Simulation summary

Compound; Symmetry; Theory; Remark; Unit cell volume [Å³]; Number of formula units Z; Volume per atom [Å³]
NbVO4; Cmmm; CHGNet 0.3.0 (machine-learned potential); not the ground state; 138.8; 2; 11.57